Computed values

DFT (r2SCAN) gives trigonal Al4Si3N8 in P3m1 a unit-cell volume (Z = 1) of 156.4 Å³.
hybrid DFT (HSE06) predicts that cubic Na2OsZnC6N6 in Fm-3m has a unit cell volume of 1198 Å³ and a number of formula units Z of 4.
PET-MAD-S 1.6 (machine-learned potential) gives rhombohedral calcium nitride fluoride (Ca2NF) in R-3m a unit cell volume (hexagonal axes, Z = 3) of 185.5 Å³ and a volume per atom of 15.46 Å³.
DFT (r2SCAN) gives triclinic lutetium hafnate (Lu2Hf2O7) in P1 a conventional cell volume (22 atoms) of 272.8 Å³.
DFT-PBEsol gives cubic ZrPtNiCd in F-43m a cell volume V of 261.3 Å³ and a number of atoms in the cell of 16.
DFT (r2SCAN) predicts that monoclinic TlTeF5 in P2_1/m has a unit cell volume (14 atoms) of 250.6 Å³ and a volume per atom of 17.90 Å³.
DFT-PBEsol gives Ga2AlP3 in Cmc21 a unit cell volume of 485.6 Å³ and a number of formula units Z of 4.
PET-OMat-S (machine-learned potential) predicts that rock-salt titanium monocarbide has a volume of the conventional unit cell of 81.60 Å³ and a number of formula units Z of 4.
DFT (r2SCAN) gives hexagonal La2Ni3Ge in P-6m2 a volume of the conventional unit cell (Z = 1) of 120.7 Å³.
DFT (r2SCAN) predicts that tetragonal VMn2 in I4/mmm has a unit cell volume (Z = 2) of 67.76 Å³.
DFT (r2SCAN) gives tetragonal RaMnPF in P4/nmm a cell volume of 175.8 Å³ and a number of formula units Z of 2.
vdW-DF-cx predicts that monoclinic Cs2SnO2 in P2_1/m has a unit cell volume of 278.3 Å³ and a number of formula units Z of 2.
revPBE+D3 predicts that kagome CsTi3Bi5 has a volume of the conventional unit cell of 256.8 Å³ and a number of formula units Z of 1.
DFT (r2SCAN) gives cubic Hf4Zr4MoW3Ir4 in P-43m a cell volume of 284.1 Å³ and a number of formula units Z of 1.
DFT (r2SCAN) predicts that orthorhombic TiTaB in Cmcm has a volume of the conventional unit cell (12 atoms) of 159.6 Å³.
r²SCAN+U predicts that monoclinic MgV3O9 in C2/c has a unit-cell volume of 827.8 Å³, a number of formula units Z of 4 and a volume per atom of 15.92 Å³.